When monoclinic Ag2 Ga8 Pd3 [P2/m, No. 10] is calculated with r2SCAN meta-GGA, the theoretical band gap is 0.0 eV.

We ran r2SCAN meta-GGA on tetragonal Ag1 Al4 Si3 Sr2 [P-4m2, No. 115] and found that its colour CIELAB (L*) is 79, its colour CIELAB (a*) is 0.00, its colour CIELAB (b*) is -2 and its colour CIELAB (C*) is 2.

We ran r2SCAN meta-GGA on orthorhombic Co2 Mn1 [Cmmm, No. 65] and found that its resistivity times mean free path along worst axis is 20.7 ×10⁻¹⁶ Ω m² and its spin polarisation of current is 84 %.

When rhombohedral Cr1 O3 W1 [R-3c, No. 167] is calculated with PET-OMat-S (machine-learned potential) (remark: without LO-TO splitting), the highest zone-center phonon is 637 cm-1.

When tetragonal Au1 Mg5 [P4/mmm, No. 123] (at the lattice parameters of Mg5Ni) is calculated with MS-B86bl, the theoretical band gap is 0.0 eV.

We ran DFT (PBEsol) on orthorhombic Hf1 Pd2 Ti1 W2 [Imm2, No. 44] and found that its formation energy is -0.1 eV/atom.

When n-type conduction in monoclinic Al1 Ga1 Te3 [Cc, No. 9] is calculated with HSE06 with spin–orbit coupling, the Seebeck coefficient at 900 K (doping 1e+18 per cm³) is -550 μV/K, the Seebeck coefficient at 900 K (doping 1e+19 per cm³) is -355 μV/K, the Seebeck coefficient at 900 K (doping 1e+20 per cm³) is -180 μV/K and the Seebeck coefficient at 900 K (doping 1e+21 per cm³) is -86 μV/K.

When a neutral O vacancy defect in monoclinic Ca7 Cu1 O12 Pt2 [C2, No. 5] (4c site (0.21, 0.8, 0.46), under O-rich conditions) is calculated with r2SCAN meta-GGA, the unrelaxed formation energy is 3.72 eV and the change of net moment is 0.0 μB.

We ran r2SCAN+U on monoclinic Cs2 Mo3 O10 [C2/c, No. 15] and found that its theoretical band gap is 3.9 eV.

When tetragonal As1 Co1 Ni1 [P4/nmm, No. 129] is calculated with r2SCAN meta-GGA, the electrons per atom (filled shells, Co 3d) is 7.9, the band centre from the Fermi level (filled shells, Co 3d) is -1.99 eV, the electrons per atom (filled shells, Ni 3d) is 8.9, the band centre from the Fermi level (filled shells, Ni 3d) is -2.36 eV, the electrons per atom (filled shells, As 4s) is 1.6 and the band centre from the Fermi level (filled shells, As 4s) is -12.74 eV.

We ran r2SCAN+rVV10 with the gap of HSE06, with independent particles on cubic Ge3 Mg2 O8 [P4_332, No. 212] and found that its film's extinction coefficient k at 633 nm is 0.00 and its film's refractive index n at 633 nm is 1.78.

We ran r2SCAN meta-GGA on trigonal Mg2 Rh1 Zn6 [P-3m1, No. 164] and found that its states at the Fermi level per eV per atom of its element (Rh 4d) is 0.41 and its states at the Fermi level per eV per atom of its element (Zn 3d) is 0.007.